DFT results

## NiPdSn2 (P-3m1)
PBEsol+DMFT at 600 K with a fixed double counting results
magnetic-ion contribution to the states at the poorer edge of the DMFT gap (0 if there is no gap or a wide band sets it): 0.00 %
electronic heat capacity coefficient by DMFT: 5.64 mJ/(mol K²)

## V₂Mn₃Al intermetallic (No. 164), double counting: fixed, bands: pbesol, kelvin: 600
PBEsol+DMFT at 600 K with a fixed double counting results
magnetic-ion contribution to the states at the poorer edge of the DMFT gap (0 if there is no gap or a wide band sets it): 0.00 %
electronic heat capacity coefficient by DMFT: 29.4 mJ/(mol K²)

## La₅Cu₆ intermetallic (No. 65)
r2SCAN+DMFT at 600 K with a fixed double counting results
magnetic-ion contribution to the states at the poorer edge of the DMFT gap (0 if there is no gap or a wide band sets it): 0.00 %
electronic heat capacity coefficient by DMFT: 25.0 mJ/(mol K²)

## Cr3Mn2 (I4/mmm)
r2SCAN+DMFT at 600 K with a fixed double counting results
magnetic-ion contribution to the states at the poorer edge of the DMFT gap (0 if there is no gap or a wide band sets it): 0.00 %
electronic heat capacity coefficient by DMFT: 37.0 mJ/(mol K²)

## Fe₃Co₂Al₈ intermetallic (No. 217), double counting: fixed, bands: pbesol, kelvin: 600
PBEsol+DMFT at 600 K with a fixed double counting results
magnetic-ion contribution to the states at the poorer edge of the DMFT gap (0 if there is no gap or a wide band sets it): 0.00 %
electronic heat capacity coefficient by DMFT: 107 mJ/(mol K²)